Crystal, Space group, System, Functional, Result
Sc-Ru-Ga compound Sc₆RuGa₂, P-62m, 99Ru Mössbauer spectrum, r²SCAN, isomer shift against Ru metal (Ru) 0.32 mm/s; quadrupole coupling (Ru) 0.72 mm/s; field gradient Vzz (Ru) 9.24 ×10²¹ V/m²; field gradient's asymmetry (Ru) 0.00
Ti-Ru-Rh compound Ti₃RuRh₂, P4/mmm, 99Ru Mössbauer spectrum, r²SCAN, isomer shift against Ru metal (Ru) 0.02 mm/s; quadrupole coupling (Ru) -0.01 mm/s; field gradient Vzz (Ru) -0.115 ×10²¹ V/m²; field gradient's asymmetry (Ru) 0.00
La-Ru-Cu compound La₈RuCu₂, C2/m, 99Ru Mössbauer spectrum, r²SCAN, isomer shift against Ru metal (Ru) 0.18 mm/s; quadrupole coupling (Ru) 0.93 mm/s; field gradient Vzz (Ru) 12.0 ×10²¹ V/m²; field gradient's asymmetry (Ru) 0.98
scandium ruthenium antimonide ScRuSb, Pnma, 99Ru Mössbauer spectrum, r²SCAN, isomer shift against Ru metal (Ru) -0.53 mm/s; quadrupole coupling (Ru) -0.54 mm/s; field gradient Vzz (Ru) -6.98 ×10²¹ V/m²; field gradient's asymmetry (Ru) 0.89
Hf-Ru-Ir-Ga compound HfRuIrGa, F-43m, 99Ru Mössbauer spectrum, r²SCAN, isomer shift against Ru metal (Ru) -0.54 mm/s; quadrupole coupling (Ru) 0.00 mm/s
Sc-Ru-Ga compound Sc₂RuGa₃, P6₃/mmc, 99Ru Mössbauer spectrum, r²SCAN, isomer shift against Ru metal (Ru) -0.31 mm/s; field gradient's asymmetry (Ru) 0.00